Calculated properties

crystal	space group	method	result
Mg2Cu4Al3	Cmce, No. 64	DFT-r2SCAN	ρλ along the worst axis 15.1 ×10⁻¹⁶ Ω m²
BaCu2P4	Fddd, No. 70	DFT-r2SCAN	ρλ along the worst axis 104 ×10⁻¹⁶ Ω m²
Ba8Ag2Al	Cm, No. 8	DFT-r2SCAN	ρλ along the worst axis 90.4 ×10⁻¹⁶ Ω m²; spin polarization of the current 18 %
V4WRh	C2/m	DFT-r2SCAN	ρλ along the worst axis 13.6 ×10⁻¹⁶ Ω m²
Rh3PtGe2	Pmc21	DFT-r2SCAN	ρλ along the worst axis 19.2 ×10⁻¹⁶ Ω m²
La2Ni6Al	P-3m1, No. 164	DFT-r2SCAN	ρλ along the worst axis 24.0 ×10⁻¹⁶ Ω m²
Y10Sn3Sb3	P-62m	DFT-r2SCAN	ρλ along the worst axis 35.5 ×10⁻¹⁶ Ω m²
Sc4RuCu2	R-3m, No. 166	DFT-r2SCAN	ρλ along the worst axis 15.1 ×10⁻¹⁶ Ω m²
Ti2IrAu	P4/mmm, No. 123	DFT-r2SCAN	ρλ along the worst axis 24.1 ×10⁻¹⁶ Ω m²
SrCaCuSb2	Cmc2_1, No. 36	r2SCAN+rVV10	ρλ along the worst axis 64.2 ×10⁻¹⁶ Ω m²
Zr6PtZn5	Immm, No. 71	DFT-r2SCAN	ρλ along the worst axis 33.0 ×10⁻¹⁶ Ω m²; spin polarization of the current 8 %
Sc2Ni6P5	I4/mmm, No. 139	DFT-r2SCAN	ρλ along the worst axis 19.0 ×10⁻¹⁶ Ω m²
InGa5Al	P4/mmm, No. 123	DFT-r2SCAN	ρλ along the worst axis 10.7 ×10⁻¹⁶ Ω m²
TbPd2Si2	I4/mmm	DFT-r2SCAN	ρλ along the worst axis 14.6 ×10⁻¹⁶ Ω m²
Ca4Ni3C4N	C2/m, No. 12	DFT-r2SCAN	ρλ along the worst axis 86.6 ×10⁻¹⁶ Ω m²
YCuGa2	Cmcm, No. 63	DFT-r2SCAN	ρλ along the worst axis 20.9 ×10⁻¹⁶ Ω m²
GdMo4C4	I4/m, No. 87	DFT-r2SCAN	ρλ along the worst axis 18.7 ×10⁻¹⁶ Ω m²
CaLaPd6	P-6m2	DFT-r2SCAN	ρλ along the worst axis 23.4 ×10⁻¹⁶ Ω m²
Sr3Mg2Al9	Immm, No. 71	DFT-r2SCAN	ρλ along the worst axis 27.7 ×10⁻¹⁶ Ω m²
Ba2Ca3Ga2	C2/m, No. 12	DFT-r2SCAN	ρλ along the worst axis 235 ×10⁻¹⁶ Ω m²
Ca3ZrNb2N6	C2/m	DFT-r2SCAN	ρλ along the worst axis 21.7 ×10⁻¹⁶ Ω m²
ScNb6Sn6	P6/mmm, No. 191	DFT-r2SCAN	ρλ along the worst axis 52.5 ×10⁻¹⁶ Ω m²
CaPd3Si2	P6/mmm, No. 191	DFT-r2SCAN	ρλ along the worst axis 18.1 ×10⁻¹⁶ Ω m²
V5NiPd4	P4/mmm, No. 123	DFT-r2SCAN	ρλ along the worst axis 11.3 ×10⁻¹⁶ Ω m²